{"compound": "AlIr3Fe4", "space_group": "Pmmm, no. 47", "method": "r2SCAN", "unit cell volume (8 atoms) [Å³]": 105.0, "volume per atom [Å³]": 13.12}
{"compound": "HfFeCo", "space_group": "Imma", "method": "r2SCAN", "cell volume V [Å³]": 168.8, "number of atoms in the cell": 12}
{"compound": "NbP", "space_group": "Fm-3m, no. 225", "method": "PW91", "cell volume V [Å³]": 132.3, "number of formula units Z": 4}
{"compound": "Nd2NCl2F", "space_group": "Ibam, no. 72", "method": "r2SCAN", "unit cell volume (24 atoms) [Å³]": 463.2}
{"compound": "Pb2LiCuS2F2", "space_group": "P-4m2", "method": "CHGNet 0.3.0+D3(BJ) (machine-learned potential)", "conventional cell volume (8 atoms) [Å³]": 133.0}
{"compound": "Mg3SeS2", "space_group": "Cc", "method": "r²SCANh", "unit-cell volume (Z = 4) [Å³]": 569.8, "volume per atom [Å³]": 23.74}
{"compound": "rock salt KCl", "space_group": "Fm-3m, no. 225", "method": "PBEsol", "conventional cell volume (8 atoms) [Å³]": 242.5}
{"compound": "Sc2Se3", "space_group": "R-3, no. 148", "method": "SevenNet-l3i5 (machine-learned potential)", "unit cell volume (hexagonal axes, Z = 6) [Å³]": 748.9, "volume per atom [Å³]": 24.96}
{"compound": "TlGeI3", "space_group": "Cmcm", "method": "WC", "unit-cell volume [Å³]": 711.6, "number of atoms in the cell": 20}
{"compound": "AuSrAs", "space_group": "P-6m2, no. 187", "method": "PET-OMAD-S (machine-learned potential)", "unit cell volume (Z = 1) [Å³]": 73.00}
{"compound": "Pd3SrP2", "space_group": "C2/m, no. 12", "method": "r2SCAN", "unit-cell volume [Å³]": 418.6, "number of formula units Z": 4, "volume per atom [Å³]": 17.44}
{"compound": "V5Mo2", "space_group": "I4/mmm", "method": "HSE03", "volume of the unit cell [Å³]": 191.2, "number of formula units Z": 2}
{"compound": "Te", "space_group": "P3121", "method": "PBEsol", "unit cell volume (3 atoms) [Å³]": 96.12, "volume per atom [Å³]": 32.04}
{"compound": "PbCo2Ge2", "space_group": "P-3m1, no. 164", "method": "SCAN+rVV10", "volume of the conventional unit cell (Z = 1) [Å³]": 78.33}
{"compound": "GaBa2O3Cl", "space_group": "P4/nmm, no. 129", "method": "BEEF-vdW", "volume of the unit cell [Å³]": 260.8, "number of formula units Z": 2, "volume per atom [Å³]": 18.63}
{"compound": "ordered K0.25Na0.75MgH3", "space_group": "Im-3, no. 204", "method": "r2SCAN", "cell volume V [Å³]": 458.0, "number of atoms in the cell": 40}